Simulation summary

Crystal & Space group & Functional & Mean distance between the Co site and its first-shell neighbors [angstrom] \\
\hline
Co$_{5}$Te$_{8}$ & #12 & DFT-PBEsol & 2.693 \\